When NaLa₈H₈S₆ [R3m] is calculated with r2SCAN, the E_f is -1.57 eV per atom.